According to PBEsol, RhCo [P3m1] has a conventional cell volume of 48.54 Å³, a number of atoms in the cell of 4 and a volume per atom of 12.13 Å³.